AM05 gives theta-Al2O3 (C2/m) a unit cell volume (20 atoms) of 189.7 Å³.
r2SCAN gives ThGeO4 (I41/amd) a unit cell volume of 346.6 Å³ and a number of formula units Z of 4.
WC gives rorisite (CaClF) a unit cell volume (Z = 2) of 100.8 Å³ and a volume per atom of 16.80 Å³.
LDA+U gives Br$_3$Np (P6$_3$/m) a unit cell volume (Z = 2) of 225.9 Å³.
revPBE+D3 gives Cd3SSeTe (P3m1) a unit cell volume of 172.4 Å³, a number of atoms in the cell of 6 and a volume per atom of 28.73 Å³.
PBEsol predicts that Pd$_4$Si$_4$TiV$_3$ (Pm) has a unit cell volume (12 atoms) of 166.1 Å³.
WC predicts that Ga$_2$InO$_6$Y (R3) has a unit cell volume (hexagonal axes, Z = 3) of 349.0 Å³.
r²SCAN+rVV10 predicts that BrCl$_4$Rb$_2$Sb (P1) has a unit cell volume (8 atoms) of 253.0 Å³ and a volume per atom of 31.62 Å³.